compound; space group; theory; r2SCAN spin Hall conductivity with spin polarization parallel to the spin current [ħ/e S/cm]; spin Hall conductivity σ_SH from the r2SCAN meta-GGA [ħ/e S/cm]
monoclinic Y2Hf2N3; C2/m; r2SCAN, intrinsic part, bands filled at 300 K; 359; -427